PtAg3 (space group Pm-3m, #221), point defect Bi_Pt, substituted fraction x = 1/8
functional: r2SCAN+D3(BJ)
density of states within about 0.4 eV of the Fermi level: 0.254 states/eV per atom